1. Pb2SSe (P3m1): PBEsol unit-cell volume 132.5 Å³, number of formula units Z 1
2. SiHF3 (P2_1/c): r2SCAN+D4 volume of the unit cell (20 atoms) 275.0 Å³